DFT results

compound	symmetry	method	result
Sc2CuRu	P4/mmm	PET-OMAD-S (machine-learned potential)	volume of the unit cell (Z = 1) 64.52 Å³
M'-type TmTaO4	-	DFT-r2SCAN	volume of the unit cell (Z = 2) 142.0 Å³; volume per atom 11.83 Å³
cubic RbGeCl3	-	r²SCAN+rVV10	volume of the unit cell (5 atoms) 139.7 Å³; volume per atom 27.94 Å³
ordered Sc0.25Al0.75N	Pmn21	DFT-r2SCAN	volume of the unit cell 180.5 Å³; number of atoms in the cell 16; volume per atom 11.28 Å³
GaAlS3	R-3m	HSE06+D3	volume of the unit cell (hexagonal axes) 576.0 Å³; number of atoms in the cell 30; volume per atom 19.20 Å³
inverse spinel Cd2SnO4	Imma	SevenNet-l3i5 (machine-learned potential)	volume of the unit cell 410.6 Å³; number of atoms in the cell 28
NaLi5Cl3Br3	P1	r²SCAN+rVV10	volume of the unit cell (12 atoms) 282.1 Å³
CoFe5O8	C2/m	DFT-HSE06	volume of the unit cell (Z = 2) 295.7 Å³; volume per atom 10.56 Å³
PbCd5Te2S4	P1	SOGGA	volume of the unit cell (12 atoms) 338.4 Å³
YSi2	P6/mmm	DFT-r2SCAN	volume of the unit cell 57.38 Å³; number of formula units Z 1
WTa2S4Se2	P-6m2	r²SCAN+D3(BJ)	volume of the unit cell 182.7 Å³; number of formula units Z 1
Hf2Te	C2/m	r²SCAN+rVV10	volume of the unit cell 552.7 Å³; number of atoms in the cell 24
Cd2SSe	P3m1	DFT-PBEsol	volume of the unit cell 105.1 Å³; number of formula units Z 1; volume per atom 26.27 Å³
Ti2SiGe	Pmmm	DFT-r2SCAN	volume of the unit cell 61.14 Å³; number of formula units Z 1
BaSc2Se4O12	P-1	DFT-HSE06	volume of the unit cell 307.7 Å³; number of atoms in the cell 19
BaAgCuZn	R3m	SevenNet-l3i5 (machine-learned potential)	volume of the unit cell (hexagonal axes) 300.7 Å³; number of formula units Z 3